NbW2Se4S2 (R3m) by r²SCAN+rVV10 → theoretical VBM–CBM gap 0.0 eV